As2 Ba2 Th1 [R-3m, No. 166] by r2SCAN+rVV10 -> cell volume V (hexagonal axes, 15 atoms) 581.7 Å³
Ba3 F2 O5 Sc2 [I4mm, No. 107] by HSE06 hybrid DFT -> unit cell volume (24 atoms) 376.8 Å³
chalcopyrite CdSiP2 by HSE06+D3 -> cell volume 327.4 Å³, number of atoms in the cell 16
Cu2 Ge1 Te4 Zn1 [I-42m, No. 121] by vdW-DF-cx -> unit-cell volume (Z = 2) 437.6 Å³
In2 Mg1 O6 Si1 [P-6m2, No. 187] by MACE-MPA-0+D3(BJ) (machine-learned potential) -> volume of the conventional unit cell 115.8 Å³, number of atoms in the cell 10
SrPd2Tl3 [P6/mmm] by r2SCAN meta-GGA -> cell volume V (Z = 1) 147.5 Å³, volume per atom 24.58 Å³
Al2 La1 O6 Y1 [Imm2, No. 44] by DFT (PBEsol) -> conventional cell volume (Z = 2) 209.4 Å³
Hg3AsS4Br [P63mc] by DFT (PBE) -> volume of the conventional unit cell (18 atoms) 508.7 Å³
fcc Pt by DFT (PBE) -> unit-cell volume 62.62 Å³, number of atoms in the cell 4, volume per atom 15.65 Å³
tetragonal ZnF2 by r2SCAN+D4 -> unit cell volume 68.72 Å³, number of formula units Z 2
Al1 Cl1 O1 [Pmmn, No. 59] by r2SCAN+D4 -> volume of the conventional unit cell (Z = 2) 88.98 Å³
Ca1 Cu1 N1 [P4/mmm, No. 123] by r2SCAN meta-GGA -> volume of the unit cell 45.84 Å³, number of formula units Z 1